Simulation summary

According to r²SCAN, IrCuAg in P4/nmm, no. 129 has a reflectance at 450 nm of 64 %, a reflectance at 550 nm of 68 %, a reflectance at 633 nm of 70 % and a reflectance at 650 nm of 71 %.